Calculated properties

Compound  Functional  Electron barrier height [eV]  lab value
film of Hf(0001) on tetragonal zirconia-structured HfO2(101)  r2SCAN+rVV10 with HSE06 band edges  1.38  Hf on HfO2: Schottky barrier for electrons = 2.15 eV (passive or anodic film on its parent metal, in electrolyte, internal photoemission)